First-principles data

r²SCAN with independent particles and HSE06's gap, at 589 nm predicts that rhombohedral Cd2SiO4 (cadmium orthosilicate) (#148) (gap: HSE06, wavelength: 589, thickness: 500) has an index of refraction at λ = 589 nm (if hν is below the direct bandgap) of 1.80 and a refractive-index anisotropy Δn at 589 nm (when below the direct energy gap) of 0.013.